{"compound": "triclinic Rh₃Ir₅Sb₈Se₆S₂", "space_group": "P1, #1", "method": "DFT (r2SCAN)", "unit-cell volume [Å³]": 474.2, "number of atoms in the cell": 24}
{"compound": "monoclinic LiScTiCoCu₂Al₃", "space_group": "Pm, #6", "method": "DFT (PBEsol)", "unit-cell volume (9 atoms) [Å³]": 128.5}
{"compound": "monoclinic Sr₂P₂Se₆", "space_group": "P2₁/c, #14", "method": "r2SCAN+rVV10", "cell volume [Å³]": 533.6, "number of atoms in the cell": 20}
{"compound": "monoclinic La₂W₂C₃", "space_group": "C2/m, #12", "method": "DFT (r2SCAN)", "unit cell volume (14 atoms) [Å³]": 231.1}